First-principles data

Formula, Symmetry, System, Functional, Phonon-limited electrical resistivity at 300 K [μΩ·cm], "Electronic mean free path ℓ at T = 300 K from r²SCAN, with any spin–orbit coupling correction included [nm]"
La₃As₂Se, No. 71, spin-orbit: if heavy, "phonons alone in r2SCAN, at 300 K", 21.70, 11.9